Computed values

crystal	space group	case	functional	remark	result	experiment
beta-NaFeO2-type cadmium germanium nitride	-	V_Ge, assuming phase equilibrium with the bulk decomposition products	r2SCAN with HSE06 band edges	-	defect formation energy of the +2 charge state for E_F at the valence band edge 2.52 eV; defect formation energy of the 0 charge state for E_F at the valence band edge 5.82 eV; defect formation energy of the -1 charge state for E_F at the valence band edge 8.75 eV	-
tellurium(VI) oxide	R-3c	-2% equibiaxial strain in (0001)	PBEsol	-	lowest q = 0 optical phonon frequency ν_opt (minus sign if imaginary) 195.8 cm^-1; average lattice thermal conductivity at 300 K 53.33 W m⁻¹ K⁻¹; κ_L (⊥ c, 300 K) 45.04 W m⁻¹ K⁻¹; c-axis lattice thermal conductivity at 300 K 69.91 W m⁻¹ K⁻¹; direction-averaged lattice contribution to the thermal conductivity at 300 K with every element isotopically pure 55.26 W m⁻¹ K⁻¹	-
KVOCl4	C2	-	r2SCAN+rVV10	-	V/N 22.5 Å³ per atom	-
SrFe2Sn2	Pmmn	-	r2SCAN	-	(ρλ)_max (worst transport axis) 55.7 ×10⁻¹⁶ Ω m²	-
AcAs	Fm-3m	temperature: 300	Boltzmann equation in PET-MAD, on a structure that the potential relaxed and DFT didn't	-	wave-like tunneling fraction of κ_L at 300 K from the Boltzmann transport equation with a machine learning potential 0.00 %; Γ_4ph/Γ_total of heat-carrying modes (300 K, BTE, ML potential) 9.0 %; MLIP-BTE mean free path Λ_50 at 50% thermal conductivity accumulation at 300 K 76.0 nm; aa component of the lattice thermal conductivity tensor at 300 K (phonon Boltzmann equation, ML interatomic potential) 15.37 W m⁻¹ K⁻¹; phononic thermal conductivity κ_ph parallel to the crystallographic b axis at 300 K from the BTE with a machine learning potential (MLP) 15.37 W m⁻¹ K⁻¹; lattice thermal conductivity along [001] at 300 K obtained by solving the BTE with MLIP force constants 15.37 W m⁻¹ K⁻¹	-
rock-salt lead monotelluride	-	-	AFQMC on cohesion (with the RPA's size correction)	-	AFQMC cohesive energy 3.265 eV/atom; correlation fraction of the cohesive energy (E_coh^corr/E_coh) 60 %	cohesive energy = 465 kJ/mol (heats of formation)
Cu3GeS4	Pmn21	-	r2SCAN	-	Cu 3d orbital occupancy per atom 9.6; centroid of the occupied Cu 3d PDOS (E_F = 0) -2.12 eV; Ge 4s orbital occupancy per atom 1.3; centroid of the occupied Ge 4s PDOS (E_F = 0) -10.50 eV; Ge 4p orbital occupancy per atom 2.2; S 3p orbital occupancy per atom 4.8	-
Ti3VB4	Pm	-	PBEsol	-	bulk modulus B 233 GPa	-
Nb4V2Ge3C3	C2/c	-	r2SCAN	-	Nb 4d orbital occupancy per atom 4.2; centroid of the occupied Nb 4d PDOS (E_F = 0) -3.48 eV; V 3d orbital occupancy per atom 3.9; centroid of the occupied V 3d PDOS (E_F = 0) -2.61 eV; Ge 4s orbital occupancy per atom 1.4; centroid of the occupied Ge 4s PDOS (E_F = 0) -9.09 eV	-
crystalline MoRu on amorphous Al2O3	-	-	r2SCAN	a learned potential made the glass; this method failed its lab check	effective metal work function 4.368 eV	-
K2Ni2Mo3O12	P2_1/c	-	r2SCAN+U	-	theoretical band gap 3.38 eV	-
CrCoP	Pnma	-	r2SCAN	-	(ρλ)_max (worst transport axis) 69.0 ×10⁻¹⁶ Ω m²; spin polarization of the current -7 %	-
Cs2KGeBr5	Cmc2_1	-	r2SCAN+rVV10	-	size of the Ge NMR quadrupolar coupling C_Q 27.7 MHz; maximum germanium nuclear quadrupole resonance (NQR) frequency 4.57 MHz	-
SiSe	C2	-	r2SCAN+rVV10	-	principal component of the electric field gradient at the silicon site -3.76 ×10²¹ V/m²; quadrupole asymmetry parameter for silicon 0.72; principal component of the electric field gradient at the selenium site -35.6 ×10²¹ V/m²; quadrupole asymmetry parameter for selenium 0.22	-
Nb2Co3Ga	P6_3/mmc	-	r2SCAN	-	unscreened Drude plasma frequency ħω_p 2.87 eV; lowest of the three principal unscreened plasma energies 2.41 eV; lowest plasmon energy 19.23 eV; localized surface plasmon resonance quality factor −ε_1/ε_2 at 633 nm 0.01; solar absorptivity of the opaque material 39 %; visible light transmittance of a 10 nm film 17 %	-
paramontroseite vanadium(IV) oxide	-	v_O⁰, O-rich growth conditions, 4c site at fractional coordinates (0.47, 0.25, 0.71)	r2SCAN+U	Another defect let the crystal relax to a form that is 4 meV per atom lower, so the crystal may be unstable, though in a metal so small a gain may come from the sampling of k-points	formation energy E_f 2.43 eV	-
amorphous Ge23Sn14Si6Te57	-	-	r2SCAN+rVV10	a learned potential made the glass	dens. 5.49 g/cm³	-
SnGeSe2	Pmc21	-	r2SCAN+rVV10	-	avg. Bader charge (Sn) 0.91 e; avg. Bader charge (Ge) 0.65 e; avg. Bader charge (Se) -0.78 e	-
type-IV clathrate elemental silicon	-	-	r2SCAN	-	maximum phonon frequency 508 cm^-1; mean phonon frequency 325 cm^-1; Debye temperature θ_D from the average phonon frequency 624 K; maximum phonon gap 17 cm^-1; phonon zero-point energy E_ZP 60.5 meV/atom; c_v at 298 K 0.712 J g⁻¹ K⁻¹	Si (Fd-3m): Debye temperature = 645 K (single crystal, 280 K)
La4As2PTe	P2/m	-	r2SCAN+rVV10	-	⟨V_Bader⟩(La) 23.2 Å^3; ⟨V_Bader⟩(As) 35.8 Å^3; ⟨V_Bader⟩(P) 35.1 Å^3; ⟨V_Bader⟩(Te) 40.2 Å^3	-
CaSn2F6(010)	P-1	top layer F, then SnF	r2SCAN+rVV10	-	displacement of surface fluorine atoms away from the middle of the slab -0.01 Å	-
Fm-3m CaF2(111) on P-6m2 WN(0001)	-	-	r2SCAN+rVV10	this method missed its lab check	film's through-thickness static dielectric constant κ 6.93	-
F-43m AlAs(100) deposited on P-4m2 Ga2AsP(001) [zincblende (100)], fit 4	-	-	r2SCAN+rVV10	not checked against measurements	VBM of AlAs relative to Ga2AsP -0.35 eV; CBM of AlAs relative to Ga2AsP -0.07 eV	-
TbLuCu2O2Se2	P4mm	-	HSE06	4f levels left out	theoretical band gap 2.28 eV	-